Computed values

compound & space group & functional & result \\
\hline
Y$_2$NiPdC & No. 123 & r2SCAN meta-GGA & L* value 74; CIELAB a* 4; CIELAB b* (+ yellow, − blue) 2; chroma (C*$_{ab}$) 4 \\
Sr3Pd2Cu3 & Cmcm & r2SCAN meta-GGA & L* value 74; CIELAB a* 0.00; CIELAB b* (+ yellow, − blue) 2; chroma (C*$_{ab}$) 2 \\
GdAu$_2$Si$_2$ & No. 139 & r2SCAN meta-GGA & L* value 77; CIELAB a* -1; CIELAB b* (+ yellow, − blue) 2; chroma (C*$_{ab}$) 2 \\
Y$_5$BiSe$_5$ & No. 12 & r2SCAN+rVV10 & L* value 52; CIELAB a* -7; CIELAB b* (+ yellow, − blue) -6; chroma (C*$_{ab}$) 9 \\
ZrCu2Zn & P63/mmc & r2SCAN meta-GGA & L* value 74; CIELAB a* -4; CIELAB b* (+ yellow, − blue) 0.00; chroma (C*$_{ab}$) 4 \\
Mg$_4$Sn$_3$ & No. 71 & r2SCAN meta-GGA & L* value 89; CIELAB a* -3; CIELAB b* (+ yellow, − blue) -4; chroma (C*$_{ab}$) 5 \\
La$_3$YAg$_2$ & No. 26 & r2SCAN meta-GGA & L* value 83; CIELAB a* -2; CIELAB b* (+ yellow, − blue) 7; chroma (C*$_{ab}$) 7 \\
Ba$_2$Pt$_6$GeB & No. 166 & r2SCAN meta-GGA & L* value 78; CIELAB a* 0.00; CIELAB b* (+ yellow, − blue) 3; chroma (C*$_{ab}$) 3 \\
Mg$_4$RhIn$_3$ & No. 123 & r2SCAN meta-GGA & L* value 88; CIELAB a* 6; CIELAB b* (+ yellow, − blue) -1; chroma (C*$_{ab}$) 6 \\
Mg$_2$Pt$_2$In & No. 127 & r2SCAN meta-GGA & L* value 87; CIELAB a* 1; CIELAB b* (+ yellow, − blue) 6; chroma (C*$_{ab}$) 6 \\
HfPdCu & No. 129 & r2SCAN meta-GGA & L* value 72; CIELAB a* 2; CIELAB b* (+ yellow, − blue) -3; chroma (C*$_{ab}$) 4 \\
Sc$_6$Ni$_5$Al & No. 65 & r2SCAN meta-GGA & L* value 68; CIELAB a* 1; CIELAB b* (+ yellow, − blue) -5; chroma (C*$_{ab}$) 5 \\
Sr3Ni4Cu2P6 & Immm & r2SCAN meta-GGA & L* value 69; CIELAB a* 1; CIELAB b* (+ yellow, − blue) 9; chroma (C*$_{ab}$) 9 \\
LaPt$_2$Si$_3$ & No. 139 & r2SCAN meta-GGA & L* value 71; CIELAB a* 2; CIELAB b* (+ yellow, − blue) -4; chroma (C*$_{ab}$) 5 \\
Ca$_8$N & No. 225 & r2SCAN meta-GGA & L* value 82; CIELAB a* -1; CIELAB b* (+ yellow, − blue) 18; chroma (C*$_{ab}$) 18 \\
Mg2Zn3Ga & Cm & r2SCAN meta-GGA & L* value 88; CIELAB a* -4; CIELAB b* (+ yellow, − blue) -4; chroma (C*$_{ab}$) 6 \\
NiTeSe & P3m1 & r2SCAN+rVV10 & L* value 86; CIELAB a* -4; CIELAB b* (+ yellow, − blue) 8; chroma (C*$_{ab}$) 9 \\
Sc$_4$Pd$_{15}$Bi & No. 123 & r2SCAN meta-GGA & L* value 81; CIELAB a* -1; CIELAB b* (+ yellow, − blue) -8; chroma (C*$_{ab}$) 8 \\
La$_2$Rh$_4$InGa$_3$ & No. 115 & r2SCAN meta-GGA & L* value 79; CIELAB a* -2; CIELAB b* (+ yellow, − blue) 2; chroma (C*$_{ab}$) 3 \\
NiAu$_2$Zn$_2$ & No. 12 & r2SCAN meta-GGA & L* value 82; CIELAB a* 0.00; CIELAB b* (+ yellow, − blue) 2; chroma (C*$_{ab}$) 2 \\
Nb$_{14}$AlSn & No. 123 & r2SCAN meta-GGA & L* value 81; CIELAB a* 3; CIELAB b* (+ yellow, − blue) 6; chroma (C*$_{ab}$) 6 \\
inverse Heusler Fe$_2$NiSi & - & r2SCAN meta-GGA & L* value 77; chroma (C*$_{ab}$) 4 \\
FeIrCuGa & No. 216 & r2SCAN meta-GGA & L* value 74; CIELAB a* 9; CIELAB b* (+ yellow, − blue) 2; chroma (C*$_{ab}$) 9 \\
MnNi$_4$Pd & No. 216 & r2SCAN meta-GGA & L* value 81; CIELAB a* 3; CIELAB b* (+ yellow, − blue) 0.00; chroma (C*$_{ab}$) 3 \\
SrPt$_3$In$_2$ & No. 191 & r2SCAN meta-GGA & L* value 85; CIELAB a* -4; CIELAB b* (+ yellow, − blue) 10; chroma (C*$_{ab}$) 10 \\
BiCoRuO$_6$ & No. 149 & r2SCAN+U & L* value 58; CIELAB a* 12; CIELAB b* (+ yellow, − blue) 7; chroma (C*$_{ab}$) 14 \\
YTiP & P4/nmm & r2SCAN meta-GGA & L* value 71; CIELAB a* 0.00; CIELAB b* (+ yellow, − blue) 4; chroma (C*$_{ab}$) 4 \\
Sc$_6$InAs$_2$Se$_3$ & No. 12 & r2SCAN meta-GGA & L* value 67; CIELAB a* 2; CIELAB b* (+ yellow, − blue) 6; chroma (C*$_{ab}$) 6 \\
Hf$_4$ZrPd & No. 123 & r2SCAN meta-GGA & L* value 79; CIELAB a* 2; CIELAB b* (+ yellow, − blue) 4; chroma (C*$_{ab}$) 5 \\
Y$_3$Ir$_3$Si & No. 12 & r2SCAN meta-GGA & L* value 79; CIELAB a* 2; CIELAB b* (+ yellow, − blue) 1; chroma (C*$_{ab}$) 3 \\
Ru$_4$RhPt$_4$ & No. 139 & r2SCAN meta-GGA & L* value 91; CIELAB a* 1; CIELAB b* (+ yellow, − blue) 2; chroma (C*$_{ab}$) 3 \\
SrLa$_2$Si$_2$ & No. 127 & r2SCAN meta-GGA & L* value 74; CIELAB a* 3; CIELAB b* (+ yellow, − blue) 0.00; chroma (C*$_{ab}$) 3 \\